Computed values

H$_{6}$K$_{2}$Pd (space group Fm-3m) by DFT (r2SCAN) => electron effective mass m* 0.59 m_e
Na2In3GaBr6 (space group C2/m) by r2SCAN+rVV10 => electron effective mass m* 0.38 m_e
Np$_{2}$O$_{2}$S (space group P-3m1) by DFT (r2SCAN) => electron effective mass m* 2.30 m_e
C$_{16}$H$_{9}$N$_{3}$O$_{2}$ (space group Cc) by r2SCAN+rVV10 => electron effective mass m* 4.50 m_e
BeLiP (space group R-3m) by DFT-LDA => electron effective mass m* 0.32 m_e
AlO$_{8}$V$_{2}$Y (space group I-4) by TASK (remark: doubtful) => electron effective mass m* 5.07 m_e
F$_{6}$GaTl (space group R-3), -1.5% biaxial strain in the (0001) plane by hybrid DFT (HSE06) => electron effective mass m* 0.54 m_e
C$_{9}$H$_{16}$O$_{4}$ (space group C2/c) by r2SCAN+rVV10 => electron effective mass m* 7.50 m_e
Ge$_{2}$O$_{8}$SiSn (space group Cmmm), +1.6% uniaxial strain along [010], other dimensions held by DFT (r2SCAN) => electron effective mass m* 0.27 m_e
AlAu$_{2}$Ti$_{2}$Tl (space group P-4m2) by HSEsol+SOC => electron effective mass m* 0.64 m_e
P$_{2}$S$_{8}$SrTh (space group P4$_{2}$/mbc) by r2SCAN+rVV10 => electron effective mass m* 1.60 m_e
KO$_{2}$Pr (space group R-3m) by DFT (r2SCAN) => electron effective mass m* 0.71 m_e